Simulation summary

compound  space group  functional  result
Mg2HfZrSb4  #10  DFT (PBEsol)  unit cell volume 199.0 Å³; number of atoms in the cell 8; volume per atom 24.88 Å³
Nb3AlC2  #194  DFT (PBE)  conventional cell volume (Z = 2) 162.1 Å³
Si2N3H  #36  r2SCAN+rVV10  conventional cell volume 237.6 Å³; number of atoms in the cell 24
TlMgF3 fluoroperovskite  -  HSE06 hybrid DFT  cell volume 69.45 Å³; number of formula units Z 1
Cs3OI  #194  r2SCAN+rVV10  unit cell volume (Z = 2) 389.0 Å³
KF  #38  r2SCAN meta-GGA  unit-cell volume (8 atoms) 232.5 Å³; volume per atom 29.06 Å³
InAl3PSb3  #160  PET-OMat-S (machine-learned potential)  volume of the conventional unit cell (hexagonal axes, 24 atoms) 696.1 Å³
15R-ZnS  -  PET-OMat-S+D3(BJ) (machine-learned potential)  cell volume V (hexagonal axes, Z = 15) 584.0 Å³
NaLaZr2O6  #25  SevenNet-l3i5 (machine-learned potential)  cell volume (Z = 1) 146.1 Å³
ScO(OH)  #87  r2SCAN meta-GGA  unit cell volume (32 atoms) 384.6 Å³
greenockite (CdS)  -  DFT (PBEsol)  volume of the conventional unit cell (Z = 2) 99.64 Å³; volume per atom 24.91 Å³
NaIO3  #31  r2SCAN meta-GGA  cell volume (10 atoms) 176.4 Å³
BaSrSnO4  Cmc21  r2SCAN meta-GGA  unit cell volume (Z = 4) 440.3 Å³; volume per atom 15.73 Å³
BAl3Sb2As2  #38  r2SCAN meta-GGA  unit cell volume (Z = 2) 374.9 Å³; volume per atom 23.43 Å³
Li2RhGa  #216  PET-OMAD-S (machine-learned potential)  unit cell volume 206.5 Å³; number of formula units Z 4; volume per atom 12.90 Å³
PdTe4  #166  r2SCAN+rVV10  volume of the unit cell (hexagonal axes, 15 atoms) 402.8 Å³
CuPt2NiAl4  #65  r2SCAN meta-GGA  volume of the conventional unit cell (Z = 2) 214.0 Å³
C12H8Cl2N2O5  #9  r2SCAN+rVV10  volume of the conventional unit cell 1191 Å³; number of formula units Z 4; volume per atom 10.27 Å³
Hf3MoC4  Pmmm  PET-OMat-S (machine-learned potential)  cell volume V 95.21 Å³; number of formula units Z 1
Sr2TiMoO6  P4/mmm  PBE+U  volume of the unit cell (Z = 1) 125.7 Å³
Mo4IrPt2Ni  Amm2  DFT (PBEsol)  volume of the unit cell 230.4 Å³; number of atoms in the cell 16; volume per atom 14.40 Å³
CuPt4  #87  DFT (PBEsol)  cell volume 143.8 Å³; number of formula units Z 2
SnGe2  #164  DFT (PBE)  cell volume 167.8 Å³; number of atoms in the cell 6
As2TeSe2  C2/m  r2SCAN meta-GGA  conventional cell volume 552.4 Å³; number of formula units Z 4
Mg2GeHgO4  #160  DFT (PBE)  cell volume (hexagonal axes, Z = 3) 343.2 Å³; volume per atom 14.30 Å³
Ti5V2C2N5  #160  r2SCAN meta-GGA  unit cell volume (hexagonal axes, Z = 3) 396.2 Å³
TiCd3  #59  r2SCAN meta-GGA  unit cell volume (Z = 2) 159.6 Å³; volume per atom 19.95 Å³
HfTi3Si4  #47  DFT (PBE)  conventional cell volume 124.1 Å³; number of formula units Z 1
SiP  P-3m1  r2SCAN+rVV10  unit cell volume (4 atoms) 82.96 Å³; volume per atom 20.74 Å³
V4NbC4  #87  r2SCAN meta-GGA  cell volume 186.0 Å³; number of formula units Z 2; volume per atom 10.33 Å³
InSc2AlO5  #156  LDA+U  unit cell volume 112.6 Å³; number of atoms in the cell 9
MnRh36Sn23  #146  r2SCAN meta-GGA  conventional cell volume (hexagonal axes, Z = 3) 3184 Å³; volume per atom 17.69 Å³